| formula | space group | functional | volume of the conventional unit cell [Å³] | number of formula units Z |
|---|---|---|---|---|
| SrCu2SiSe4 | I222 | r2SCAN | 377.1 | 2 |